Within DFT-r2SCAN, AgLaC in C2/m, #12 is found to have an interband imaginary permittivity ε″ at 0.5 eV of 47, an interband imaginary permittivity ε″ at 0.75 eV of 34, an interband imaginary permittivity ε″ at 1 eV of 23, an interband imaginary permittivity ε″ at 1.25 eV of 16, an interband imaginary permittivity ε″ at 1.5 eV of 15 and an interband imaginary permittivity ε″ at 2 eV of 12.

AlPd2Ca8 in C2/m, #12 was studied in DFT-r2SCAN, where its interband imaginary permittivity ε″ at 0.5 eV equals 64, its interband imaginary permittivity ε″ at 0.75 eV equals 45, its interband imaginary permittivity ε″ at 1 eV equals 37, its interband imaginary permittivity ε″ at 1.25 eV equals 24, its interband imaginary permittivity ε″ at 1.5 eV equals 18 and its interband imaginary permittivity ε″ at 2 eV equals 8.4.

La4GeSb2Te in P2/m, #10 was studied in r2SCAN+rVV10, where its interband imaginary permittivity ε″ at 3 eV equals 10 and its interband imaginary permittivity ε″ at 5 eV equals 10.

Within r2SCAN+rVV10, RhCa4 in Cmce, #64 is found to have an interband imaginary permittivity ε″ at 3 eV of 3.9 and an interband imaginary permittivity ε″ at 5 eV of 2.2.

AgNTe2 in Cmmm was studied in r2SCAN+rVV10, where its interband imaginary permittivity ε″ at 3 eV equals 2.1 and its interband imaginary permittivity ε″ at 5 eV equals 3.9.

Within DFT-r2SCAN, Al2ZnRh in I-4m2, #119 is found to have an interband imaginary permittivity ε″ at 3 eV of 13 and an interband imaginary permittivity ε″ at 5 eV of 16.

Within DFT-r2SCAN, In3Pd4Sc in I4/mmm, #139 is found to have an interband imaginary permittivity ε″ at 3 eV of 11 and an interband imaginary permittivity ε″ at 5 eV of 8.2.

Ba3Pd2In3 in Cmcm was studied in DFT-r2SCAN, where its interband imaginary permittivity ε″ at 3 eV equals 7.6 and its interband imaginary permittivity ε″ at 5 eV equals 3.0.

Ca5Au4Zn in P4/mmm was studied in DFT-r2SCAN, where its interband imaginary permittivity ε″ at 3 eV equals 6.1 and its interband imaginary permittivity ε″ at 5 eV equals 5.2.

CaCuSn in Pnma was studied in DFT-r2SCAN, where its interband imaginary permittivity ε″ at 0.5 eV equals 28, its interband imaginary permittivity ε″ at 0.75 eV equals 22, its interband imaginary permittivity ε″ at 1 eV equals 19, its interband imaginary permittivity ε″ at 1.25 eV equals 12, its interband imaginary permittivity ε″ at 1.5 eV equals 11 and its interband imaginary permittivity ε″ at 2 eV equals 17.

Within DFT-r2SCAN, V4C in I4_1/amd, #141 is found to have an interband imaginary permittivity ε″ at 3 eV of 23 and an interband imaginary permittivity ε″ at 5 eV of 8.9.

Within DFT-r2SCAN, Ga4Ag5Cu in C2/m, #12 is found to have an interband imaginary permittivity ε″ at 3 eV of 7.0 and an interband imaginary permittivity ε″ at 5 eV of 4.3.